First-principles data

When Zr4Mn2C in Fd-3m, cubic is calculated with DFT (PBE) (remark: another spin order may be lower), the magnetic moment is 3.25 μB per formula unit. When Ag(C4H6N2S)(NO3) in P21/c, monoclinic is calculated with r2SCAN+rVV10, the total magnetic moment is 0.00 μB/formula unit. We ran r2SCAN meta-GGA on terbium(III) phosphate in P21/c, monoclinic (remark: 4f moments left out) and found that its total magnetic moment is 0.00 μB/formula unit. We ran r2SCAN+rVV10 on CaAu6Bi2 in P3m1 and found that its magnetic moment is 0.00 μB per formula unit. When Sr2MnTiO6 in P4/mmm, tetragonal is calculated with r2SCAN+U, the magnetic moment per formula unit is 0.00 μB. We ran r2SCAN+rVV10 on HfSe in Pnma, orthorhombic and found that its net magnetic moment is 0.00 μB/formula unit. We ran revTPSS on TaCrIr6 in P4/mmm, tetragonal (remark: another spin order may be lower) and found that its total magnetic moment is 1.43 μB per formula unit. We ran r2SCAN+rVV10 on potassium tin trichloride in P212121, orthorhombic and found that its total magnetic moment is 0.00 μB/formula unit. When VMoF6 in R-3, rhombohedral is calculated with HSE12s, the magnetic moment is 5.00 μB/formula unit. When TbScTa2O8 in C2 is calculated with DFT (PBEsol) (remark: 4f moments left out), the magnetic moment is 0.00 μB/formula unit. When NaMo6S8 in R-3, rhombohedral is calculated with r2SCAN meta-GGA, the net moment per formula unit is 0.00 μB. We ran r2SCAN meta-GGA on Zr3Co2 in Immm, orthorhombic and found that its total spin moment is 0.00 μB/formula unit. We ran r2SCAN+U on Mn2FeSbO6 in R3, rhombohedral and found that its total spin moment per formula unit is 5.0 μB. When Hf3N2 in Immm is calculated with r2SCAN+rVV10, the magnetic moment is 0.00 μB per formula unit. When CrB-type nickel monoboride is calculated with r2SCAN meta-GGA, the net moment per formula unit is 0.00 μB. When LaPb2Bi2 in R-3m is calculated with r2SCAN meta-GGA, the total magnetic moment is 0.00 μB per formula unit. When CeZnPO in R-3m is calculated with DFT (PBEsol) (remark: other calculations of this phase find no net moment), the magnetic moment per formula unit is 1.00 μB. We ran DFT (PBE) on MgCuO2 in Pmn21 (remark: another spin order may be lower) and found that its magnetic moment per formula unit is 0.87 μB. We ran r2SCANh on ScB3C3 in P-62m and found that its net magnetic moment is 0.00 μB per formula unit. When FeTi5N6 in C2/m, monoclinic is calculated with r2SCAN meta-GGA, the magnetic moment is 4.06 μB/formula unit. When Ba2SnO3 in P21/c, monoclinic is calculated with r2SCAN meta-GGA, the magnetic moment is 0.00 μB per formula unit. When Rh2NiGe in Fm-3m is calculated with SOGGA (remark: other calculations of this phase find no net moment), the total spin moment is 0.99 μB/formula unit. When Rb3GdF6 in C2/m, monoclinic is calculated with r2SCAN meta-GGA, the total spin moment is 7.0 μB/formula unit. We ran HSE06 hybrid DFT on Ca3Ga4O9 in Cmm2, orthorhombic and found that its magnetic moment is 0.00 μB per formula unit.